{"compound": "Bi2Au2Ag", "space_group": "P4/mbm", "method": "DFT (r2SCAN)", "formation energy [eV per atom]": 0.08}
{"compound": "GdCaO2", "space_group": "R-3m", "method": "DFT (r2SCAN)", "formation energy [eV per atom]": -3.05}
{"compound": "kesterite Cu2ZnGeS4", "space_group": "I-4", "method": "DFT (r2SCAN)", "rigidity modulus [GPa]": 38, "Young's modulus of elasticity [GPa]": 98}
{"compound": "CuZr3Hf3Sb2", "space_group": "P-62m", "method": "DFT (r2SCAN)", "D(EF) [per eV per atom]": 0.83}
{"compound": "MgCdSSe", "space_group": "R3m", "method": "hybrid DFT (HSE06)", "theoretical lowest direct band-gap energy E_dir [eV]": 2.207}
{"compound": "InMnKF6", "space_group": "P-31c", "method": "r2SCAN+U shifted to the HSE06 gap", "direct absorption onset at α = 1 μm⁻¹ [eV]": 5.83, "theoretical E_onset − Eg [eV]": 1.50, "direct absorption onset at α = 10 μm⁻¹ [eV]": 7.97, "α_dir(589 nm) [per μm]": 0.00, "ideal solar conversion efficiency of a 0.5 micron thick PV cell without phonon-assisted absorption [%]": 0.0}
{"compound": "C38H30Cl2O2P2Ru", "space_group": "P-1", "method": "r2SCAN+rVV10", "ΔE_hull [meV per atom]": 185, "cohesion energy [eV per atom]": 5.21, "density [g/cm^3]": 1.56}
{"compound": "Ag2K", "space_group": "P63/mmc", "method": "DFT (r2SCAN)", "average Bader charge of K [e]": 0.71, "average Bader charge of Ag [e]": -0.36}
{"compound": "SnZnAg2TeS3", "space_group": "Cm", "system": "n-type conduction", "method": "r2SCAN + SOC", "remark": "The undoped crystal's own electrons and holes change the coefficient by 10 μV/K or more up to 10¹⁸ per cm³ at 600 K and up to 10¹⁹ at 900 K, and the second set's often at heavier doping and lower temperature too. Those values hang on the gap, and on giving electrons and holes the same relaxation time. r2SCAN usually makes a gap too narrow. HSE06 gives these bands a gap of 0.89 eV", "peak τ-scaled power factor σS²/τ at room temperature under the constraint abs(S) ≥ 100 μV K⁻¹ [×10¹⁰ W/(m K² s)]": 1.3, "peak τ-scaled power factor σS²/τ at 600 K under the constraint abs(S) ≥ 100 μV K⁻¹ [×10¹⁰ W/(m K² s)]": 3.9, "peak τ-scaled power factor σS²/τ at 900 K under the constraint abs(S) ≥ 100 μV K⁻¹ [×10¹⁰ W/(m K² s)]": 18}
{"compound": "Ba2SeO5", "space_group": "I4mm", "system": "n-type conduction", "method": "r2SCAN + SOC", "Seebeck coefficient S at T = 900 K and doping concentration 1e+18 cm⁻³ [μV/K]": -589, "Seebeck coefficient S at T = 900 K and doping concentration 1e+19 cm⁻³ [μV/K]": -392, "Seebeck coefficient S at T = 900 K and doping concentration 1e+20 cm⁻³ [μV/K]": -204, "Seebeck coefficient S at T = 900 K and doping concentration 1e+21 cm⁻³ [μV/K]": -69}
{"compound": "C5H9N9", "space_group": "P21/m", "method": "r2SCAN+rVV10", "effective hole mass along the ab-plane normal [mₑ]": 1.9, "b-axis hole effective mass [mₑ]": 3.5, "hole effective mass along the a axis [mₑ]": 16}
{"compound": "SnHf2P", "space_group": "P63/mmc", "system": "Sn-119 Mossbauer data", "method": "DFT (r2SCAN)", "Sn Mössbauer shift δ (w.r.t. CaSnO3 or SnO2) [mm/s]": 1.92, "ΔEQ(Sn) [mm/s]": 1.66, "electric field gradient (EFG) Vzz at tin nuclei [×10²¹ V/m²]": -20.0, "tin electric field gradient (EFG) asymmetry parameter": 0.00}
{"compound": "AgZnGaSe3", "space_group": "I-42d", "method": "HSE06+D3", "average volume per atom [Å³/atom]": 23.3}
{"compound": "Cu3Ag4RbF12", "space_group": "Im-3", "method": "r2SCAN+U", "magnetic moment [μB per atom]": 0.20}
{"compound": "P-3m1 HfTe2(0001)/R-3m NaN3(01-12) junction", "method": "r2SCAN+rVV10", "remark": "this method failed a lab check: work of separation", "work of separation W_sep [J m-2]": 0.24}
{"compound": "Pd3As2S8", "space_group": "P-3m1", "system": "at 600 K", "method": "r2SCAN+rVV10", "median mean free path Λ of thermal energy carriers [nm]": 23, "median heat-carrier speed [km s⁻¹]": 1.6, "median relaxation time τ of the heat carriers [ps]": 13}